{"compound": "ilmenite-type TlSbO3", "method": "r²SCAN+rVV10 shifted to the HSE06 gap", "long-wavelength refractive index": 2.07, "ε_inf": 4.28, "index of refraction n for 589 nm light": 2.15, "birefringence Δn at long wavelengths": 0.039, "birefringence at a wavelength of 589 nm": 0.045, "Abbe no.": 16}
{"compound": "Ag2Bi2PdO6", "space_group": "#12", "method": "r²SCAN shifted to the HSE06 gap", "long-wavelength refractive index": 2.58, "ε_inf": 6.64, "index of refraction n for 589 nm light": 3.06, "birefringence Δn at long wavelengths": 0.254, "birefringence at a wavelength of 589 nm": 0.938, "direct absorption onset at α = 1 μm⁻¹ [eV]": 1.67}
{"compound": "Rb2SrU2O7", "space_group": "#139", "method": "r²SCAN+U shifted to the HSE06 gap", "long-wavelength refractive index": 1.90, "ε_inf": 3.59, "index of refraction n for 589 nm light": 1.93, "birefringence Δn at long wavelengths": 0.068, "birefringence at a wavelength of 589 nm": 0.070, "Abbe no.": 33}
{"compound": "Rb2ZrCl2F4", "space_group": "#12", "method": "r²SCAN shifted to the HSE06 gap", "long-wavelength refractive index": 1.56, "ε_inf": 2.43, "index of refraction n for 589 nm light": 1.58, "birefringence Δn at long wavelengths": 0.077, "birefringence at a wavelength of 589 nm": 0.086, "Abbe no.": 53}
{"compound": "C10H12Cl2N2Si", "space_group": "#15", "method": "r²SCAN+rVV10 shifted to the HSE06 gap", "long-wavelength refractive index": 1.76, "ε_inf": 3.09, "index of refraction n for 589 nm light": 1.80, "birefringence Δn at long wavelengths": 0.217, "birefringence at a wavelength of 589 nm": 0.238, "Abbe no.": 28}
{"compound": "SrCa2PbBr8", "space_group": "P2/m", "method": "r²SCAN+rVV10 shifted to the HSE06 gap", "long-wavelength refractive index": 1.87, "ε_inf": 3.50, "index of refraction n for 589 nm light": 1.92, "birefringence Δn at long wavelengths": 0.025, "birefringence at a wavelength of 589 nm": 0.026, "Abbe no.": 24}
{"compound": "FrTlO", "space_group": "#12", "method": "r²SCAN+rVV10 shifted to the HSE06 gap", "long-wavelength refractive index": 2.26, "ε_inf": 5.09, "index of refraction n for 589 nm light": 2.46, "birefringence Δn at long wavelengths": 0.043, "birefringence at a wavelength of 589 nm": 0.062, "direct absorption onset at α = 1 μm⁻¹ [eV]": 2.33}
{"compound": "Rb2Cu2Si8O19", "space_group": "#11", "method": "r²SCAN shifted to the HSE06 gap", "long-wavelength refractive index": 1.50, "ε_inf": 2.26, "index of refraction n for 589 nm light": 1.51, "birefringence Δn at long wavelengths": 0.049, "birefringence at a wavelength of 589 nm": 0.055, "Abbe no.": 64}
{"compound": "Li2NpMoO6", "space_group": "#146", "method": "r²SCAN shifted to the HSE06 gap", "long-wavelength refractive index": 2.39, "ε_inf": 5.71, "index of refraction n for 589 nm light": 2.68, "birefringence Δn at long wavelengths": 0.036, "birefringence at a wavelength of 589 nm": 0.077, "direct absorption onset at α = 1 μm⁻¹ [eV]": 2.42}
{"compound": "MgZnPo2", "space_group": "#122", "method": "r²SCAN shifted to the HSE06 gap with spin–orbit coupling", "long-wavelength refractive index": 3.15, "ε_inf": 9.90, "index of refraction n for 589 nm light": 3.44, "birefringence Δn at long wavelengths": 0.032, "birefringence at a wavelength of 589 nm": 0.018, "direct absorption onset at α = 1 μm⁻¹ [eV]": 0.46}
{"compound": "DyP5", "space_group": "#11", "method": "r²SCAN shifted to the HSE06 gap", "long-wavelength refractive index": 3.31, "ε_inf": 11.0, "index of refraction n for 589 nm light": 3.73, "birefringence Δn at long wavelengths": 0.146, "birefringence at a wavelength of 589 nm": 0.434, "direct absorption onset at α = 1 μm⁻¹ [eV]": 1.38}
{"compound": "CsRb2AsF6", "space_group": "P21/c", "method": "r²SCAN shifted to the HSE06 gap", "long-wavelength refractive index": 1.55, "ε_inf": 2.41, "index of refraction n for 589 nm light": 1.57, "birefringence Δn at long wavelengths": 0.006, "birefringence at a wavelength of 589 nm": 0.007, "Abbe no.": 41}
{"compound": "Rb2SmTbO4", "space_group": "#10", "method": "r²SCAN shifted to the HSE06 gap", "long-wavelength refractive index": 1.84, "ε_inf": 3.39, "index of refraction n for 589 nm light": 1.87, "birefringence Δn at long wavelengths": 0.072, "birefringence at a wavelength of 589 nm": 0.078, "Abbe no.": 39}
{"compound": "C7H9AuCl2N", "space_group": "#12", "method": "r²SCAN+rVV10 shifted to the HSE06 gap", "long-wavelength refractive index": 1.89, "ε_inf": 3.58, "index of refraction n for 589 nm light": 1.96, "birefringence Δn at long wavelengths": 0.345, "birefringence at a wavelength of 589 nm": 0.412, "direct absorption onset at α = 1 μm⁻¹ [eV]": 2.81}
{"compound": "Na2CdPdCl6", "space_group": "P1", "method": "r²SCAN+rVV10 shifted to the HSE06 gap", "long-wavelength refractive index": 1.86, "ε_inf": 3.45, "index of refraction n for 589 nm light": 1.93, "birefringence Δn at long wavelengths": 0.192, "birefringence at a wavelength of 589 nm": 0.234, "Abbe no.": 11}
{"compound": "NaTlCa2Cl8", "space_group": "P2/m", "method": "r²SCAN+rVV10 shifted to the HSE06 gap", "long-wavelength refractive index": 1.78, "ε_inf": 3.18, "index of refraction n for 589 nm light": 1.83, "birefringence Δn at long wavelengths": 0.051, "birefringence at a wavelength of 589 nm": 0.057, "Abbe no.": 19}
{"compound": "spinel mercury indium sulfide", "method": "r²SCAN shifted to the HSE06 gap", "long-wavelength refractive index": 2.67, "ε_inf": 7.15, "index of refraction n for 589 nm light": 2.97, "direct absorption onset at α = 1 μm⁻¹ [eV]": 1.71, "theoretical absorption onset energy minus bandgap [eV]": 0.29, "direct absorption onset at α = 10 μm⁻¹ [eV]": 2.67}
{"compound": "SrLa4Si3O13", "space_group": "#173", "method": "r²SCAN shifted to the HSE06 gap", "long-wavelength refractive index": 1.81, "ε_inf": 3.29, "index of refraction n for 589 nm light": 1.84, "birefringence Δn at long wavelengths": 0.014, "birefringence at a wavelength of 589 nm": 0.015, "Abbe no.": 55, "measured": "SrLa4Si3O13 (P63/m): refractive index 1.764 (single crystal, along c, Nd-doped laser crystal)"}
{"compound": "CsYCdS3", "space_group": "#63", "method": "r²SCAN+rVV10 shifted to the HSE06 gap", "long-wavelength refractive index": 2.17, "ε_inf": 4.71, "index of refraction n for 589 nm light": 2.26, "birefringence Δn at long wavelengths": 0.105, "birefringence at a wavelength of 589 nm": 0.127, "Abbe no.": 17}
{"compound": "LiTl2AgSe2", "space_group": "Ibam", "method": "r²SCAN+rVV10 shifted to the HSE06 gap", "long-wavelength refractive index": 3.14, "ε_inf": 9.83, "index of refraction n for 589 nm light": 4.24, "birefringence Δn at long wavelengths": 0.184, "birefringence at a wavelength of 589 nm": 0.373, "direct absorption onset at α = 1 μm⁻¹ [eV]": 1.92}
{"compound": "LiYI4", "space_group": "#10", "method": "r²SCAN shifted to the HSE06 gap with spin–orbit coupling", "long-wavelength refractive index": 2.06, "ε_inf": 4.26, "index of refraction n for 589 nm light": 2.15, "birefringence Δn at long wavelengths": 0.072, "birefringence at a wavelength of 589 nm": 0.092, "direct absorption onset at α = 1 μm⁻¹ [eV]": 3.75}
{"compound": "Ba2GdUO6", "space_group": "#12", "method": "r²SCAN+U shifted to the HSE06 gap", "long-wavelength refractive index": 2.00, "ε_inf": 4.00, "index of refraction n for 589 nm light": 2.04, "birefringence Δn at long wavelengths": 0.021, "birefringence at a wavelength of 589 nm": 0.023, "Abbe no.": 36}
{"compound": "HgCdS2", "space_group": "P3m1", "method": "r²SCAN+rVV10 shifted to the HSE06 gap", "long-wavelength refractive index": 2.57, "ε_inf": 6.59, "index of refraction n for 589 nm light": 2.64, "birefringence Δn at long wavelengths": 0.034, "birefringence at a wavelength of 589 nm": 0.020, "direct absorption onset at α = 1 μm⁻¹ [eV]": 1.20}
{"compound": "LiCa2PuTe4", "space_group": "P2/m", "method": "r²SCAN+rVV10 shifted to the HSE06 gap", "long-wavelength refractive index": 2.60, "ε_inf": 6.76, "index of refraction n for 589 nm light": 2.83, "birefringence Δn at long wavelengths": 0.113, "birefringence at a wavelength of 589 nm": 0.156, "direct absorption onset at α = 1 μm⁻¹ [eV]": 1.65}